First-principles data

Li2CuHfO4 [#119] | DFT-HSE06 | highest Cu on-site moment magnitude within atom-centered spheres 0.72 μB
copper thiophosphate [#121] | DFT-r2SCAN | maximum longitudinal piezoelectric modulus e 0.17 C/m2 | maximum longitudinal piezoelectric coefficient d33* 1.7 pC/N | largest piezoelectric shear constant d 3.1 pC/N | absolute hydrostatic piezoelectric constant dh 0.0 pC/N | effective g33 along the optimum direction 17.6 mV m/N | max. thickness-mode k² 0.2 %
SrPdSi2 [#63] | DFT-r2SCAN | bulk resistivity times mean free path along the axis where the product is largest 27.4 ×10⁻¹⁶ Ω m²
sodium hydrogen selenide [#11] | HISS | volume per atom 19.5 A^3/atom
Sc2Zr5Al [#38] | DFT-r2SCAN | mean Sc Bader volume 13.6 Å³ | mean Zr Bader volume 25.3 Å³ | mean Al Bader volume 26.9 Å³
BiMnSbO6 [#163] | r2SCAN+U | largest sphere-integrated spin magnetic moment 2.63 μB
Bi2Se3O10 [#15], As_O defect (site 4 of 5), 1 in every 20 substituted | TPSS (remark: doubtful: it includes the strain energy of another functional's geometry) | energy of substitution 3.54 eV
Cu2ZnSnSe2S2 [#31] | PET-MAD-S 1.6+D3(BJ) (machine-learned potential) | volume per atom 21.1 A^3/atom
Sc5Bi3S [#193] | DFT-HSE06 | elastic constant C33 129.5 GPa | elastic constant C44 39.13 GPa | VRH Poisson's ratio 0.262
NiAs-type BaO [P63/mmc], (11-20) surface, 7.5 Å film | SCAN+rVV10 (remark: doubtful: it includes the strain energy of another functional's geometry) | surface formation energy 0.71 J m-2
Hf6MnAs2 [P-62m] | DFT-PBEsol | density of states within about 0.2 eV of the Fermi energy 0.821 states/eV per atom | spin polarization near EF 7.29 % | largest local spin magnetic moment μ_spin 0.811 μB
Sm4GaSbS9 [#41] | r2SCAN+D3 (remark: 4f levels left out) | theoretical bandgap energy 2.56 eV; vs measured: optical gap 2.23 eV (orthorhombic)
chalcopyrite zinc germanium arsenide, C_As defect, growth conditions most conducive to defect formation | r2SCAN with HSE06 band edges | formation energy in the 0 charge state with the Fermi level at the valence band maximum 2.54 eV | formation energy in the -1 charge state with the Fermi level at the valence band maximum 2.55 eV
Ra3Sc2UO9 [P-3m1] | DFT-r2SCAN | theoretical minimum direct band gap 1.94 eV | theoretical band gap including spin-orbit coupling 1.80 eV
Rb4CaBr6 [#167] | r2SCAN+rVV10 | pressure coefficient dω/dp of the highest optical phonon 9.2 cm-1/GPa | Gruneisen parameter of the highest phonon mode 0.70 | lowest mode Grüneisen parameter γi, excluding modes below 50 cm-1 0.4 | volumetric elastic modulus 16 GPa
CaCoGa2 [#63] | DFT-r2SCAN | ΔEf -0.33 eV/atom
ScSbO4 [#14], 300 K | DFT-r2SCAN | phononic part of the thermal conductivity 22 W/mK | lattice thermal conductivity κ_pure of isotopically pure material 22 W/mK | lattice thermal conductivity including grain-boundary scattering (100 nm grains) 12 W/mK | lattice thermal diffusivity (D_lat) 8.5 mm²/s | CV per unit volume 2.57 MJ/(m³ K) | heat-capacity-weighted anharmonic linewidth (% of frequency) 1.1
amorphous 67.1ZrO2-17.3HfO2-8.1Sc2O3-7.5Ta2O5 (mol%) | r2SCAN+rVV10 (remark: a learned potential made the glass; this method failed its lab check; its conductivities tend to be low) | κAF at 100 K 0.460 W/mK | κAF at 150 K 0.658 W/mK | κAF at 200 K 0.802 W/mK | κAF at 250 K 0.903 W/mK | κAF at 400 K 1.06 W/mK | κAF at 500 K 1.11 W/mK
ZnPb2S3 [Immm] | MACE-MPA-0 (machine-learned potential) | wavenumber of the lowest-lying optical phonon at the Brillouin zone centre (negative if imaginary) -142.4 cm^-1
Mn(OH)Br [C2/m] | r2SCAN+U+rVV10 | number of 4p electrons per bromine atom in filled states 5.6 | DOS-weighted average of E − E_VBM over occupied Br 4p states -2.35 eV
ScGa [#65] | DFT-r2SCAN | average imaginary part of the interband relative permittivity (800–2500 nm) 28
FeNi3 [#65] | DFT-r2SCAN | lightness in the CIE L*a*b* color space 84 | a* 2 | color parameter b* 3 | CIELAB chroma C* 3
lanthanum(III) selenide [#167] | DD-r2SCANH | theoretical bandgap energy 3.54 eV; vs measured: La2Se3 (I-43d): band gap 2.3 eV
KNaSr4Ti4Ta2N12 [#129] | DFT-r2SCAN | volume per atom 15.0 A^3/atom
Y4Pd3Si (001) [#25], Y termination above Pd, Pd, Y, Y and Si and, on the other side, Y termination above Pd | DFT-r2SCAN | mean specific surface energy 0.98 J m-2 | mean tensile surface stress averaged over in-plane directions 1.4 N/m
Ir3Si4 [#62] | DFT-r2SCAN | Δa/a (%) per 1% ΔV/V 0.30 | percent change in lattice parameter b per 1% change in volume 0.35 | percent change in lattice parameter c per 1% change in volume 0.36
Ti2ZnN MAX phase, neutral V_Ti defect, titanium chemical potential at its upper limit | DFT-r2SCAN | formation energy before relaxation 3.90 eV | change in total magnetization 0.0 μB
CsCl-type PdCu | DFT-r2SCAN | high-energy cut-off of the phonon spectrum 29 meV
Y2CoIr3P4 [#115] | DFT-r2SCAN | EFG Vzz (Y) 0.78 ×10²¹ V/m² | electric field gradient asymmetry η at the yttrium nucleus 0.49 | EFG Vzz (Co) -4.88 ×10²¹ V/m² | electric field gradient asymmetry η at the cobalt nucleus 0.00 | Co quadrupolar coupling magnitude 49.6 MHz | highest nuclear quadrupole resonance frequency of cobalt 10.6 MHz
MnNi7As2 [#139] | DFT-r2SCAN | Drude plasma frequency 2.90 eV | rms band velocity at the Fermi level 2.48 ×10⁵ m/s | product of electrical resistivity ρ and carrier mean free path λ 17.3 ×10⁻¹⁶ Ω m² | minimum plasma frequency 2.75 eV | largest intraband plasma frequency 2.97 eV | ρ0λ along the best axis 15.2 ×10⁻¹⁶ Ω m²
indium monotelluride-II, (111)-plane biaxial strain: +2.4%, cell clamped out of plane | MACE-MPA-0 (machine-learned potential) | wavenumber of the lowest-lying optical phonon at the Brillouin zone centre (negative if imaginary) 51.72 cm^-1
KAgHfTe2Se [#11], Sr_Ag defect, growth conditions most conducive to defect formation | r2SCAN+rVV10 with HSE06 band edges | formation energy in the +1 charge state with the Fermi level at the valence band maximum 2.26 eV | formation energy in the 0 charge state with the Fermi level at the valence band maximum 2.85 eV